Q: What does r2SCAN meta-GGA give for Ti2Cr in I4/mmm (-1.5% biaxial strain in the (001) plane)?
A: The unit-cell edge length a is 3.026 Å, the c-axis length is 9.757 Å, the theoretical density is 5.493 g/cm^3, the average nearest-neighbor distance is 2.569 Å, the minimum distance from Cr to its nearest neighbors is 2.569 Å and the longest Cr–neighbour distance in the first coordination sphere is 2.569 Å.

Task: estimate the r2SCAN meta-GGA result for Ag substituting for Cu in LuCu6O8 in Fm-3m (8.33% Ag).
Answer: unit-cell edge length a 9.235 Å, mean dopant–neighbour distance over the 4 closest atoms 2.119 Å and volume change per atom 2.029 %

Task: estimate the r2SCAN meta-GGA result for Sc4SSe5 in C2/m, #12 (+0.8% uniaxial strain parallel to [100]).
Answer: unit-cell edge length a 16.77 Å, lattice parameter b 3.817 Å, c-axis length 7.727 Å, theoretical density 4.205 g/cm^3, average nearest-neighbor distance 2.637 Å and minimum distance from Sc to its nearest neighbors 2.576 Å

Q: What does HSE06 hybrid DFT give for low cristobalite (SiO2)?
A: The unit-cell edge length a is 5.072 Å, the c-axis length is 7.092 Å, the theoretical density is 2.187 g/cm^3, the average nearest-neighbor distance is 1.609 Å, the minimum distance from Si to its nearest neighbors is 1.609 Å and the longest Si–neighbour distance in the first coordination sphere is 1.609 Å.
As measured, SiO2 (P41212) has a = 4.97, c = 6.93 Å (low cristobalite) and a density of 2.26 g/cm³ (cristobalite, X-ray density, phase in fly ash sintered at 1200 C, X-ray diffraction).

Task: estimate the HSE06 hybrid DFT result for SiS2 in Pna2_1, #33.
Answer: unit-cell edge length a 5.895 Å, lattice parameter b 7.877 Å, c-axis length 5.799 Å, theoretical density 2.275 g/cm^3, average nearest-neighbor distance 2.127 Å and minimum distance from S to its nearest neighbors 2.126 Å
When SiS2 (orthorhombic, Ibam) is measured, the density is 2.02 g/cm³.

Task: estimate the r2SCAN meta-GGA result for Pt substituting for Ag in MgY2Ag in Fm-3m, #225 (substitution level 1/8).
Answer: unit-cell edge length a 7.397 Å, mean dopant–neighbour distance over the 8 closest atoms 3.100 Å and volume change per atom -1.212 %

Q: What does HSE06 hybrid DFT give for Y substituting for Lu in Lu2MoO6 in I-42m, #121 (substitution level 1/8)?
A: The unit-cell edge length a is 4.027 Å, the c-axis length is 15.15 Å, the mean dopant–neighbour distance over the 6 closest atoms is 2.274 Å and the volume change per atom is 0.513 %.

Task: estimate the r2SCAN meta-GGA result for CsKBrI in R3m.
Answer: unit-cell edge length a 5.055 Å, c-axis length 25.24 Å, theoretical density 3.378 g/cm^3, average nearest-neighbor distance 3.498 Å and average nearest-neighbor distance around Br (CN = 6) 3.521 Å

Q: What does PBE0 give for B2 ScAl in Pm-3m?
A: The unit-cell edge length a is 3.360 Å.
In the lab, it shows a = 3.45 Å (CsCl type, 298 K).

Task: estimate the r2SCAN meta-GGA result for MoN2 in P-6m2, #187.
Answer: unit-cell edge length a 2.909 Å, c-axis length 3.881 Å, theoretical density 7.235 g/cm^3, average nearest-neighbor distance 1.626 Å, minimum distance from Mo to its nearest neighbors 2.090 Å and longest Mo–neighbour distance in the first coordination sphere 2.090 Å

Task: estimate the r2SCAN meta-GGA result for YNi4Sb2 in P4_2/mnm, #136.
Answer: unit-cell edge length a 7.495 Å and c-axis length 4.009 Å

Task: estimate the HSE06 hybrid DFT result for RbLiSnCl6 in P312 (-0.8% biaxial strain in the (0001) plane).
Answer: unit-cell edge length a 6.534 Å, c-axis length 7.411 Å, theoretical density 2.568 g/cm^3, average nearest-neighbor distance 2.558 Å, minimum distance from Sn to its nearest neighbors 2.446 Å and longest Sn–neighbour distance in the first coordination sphere 2.446 Å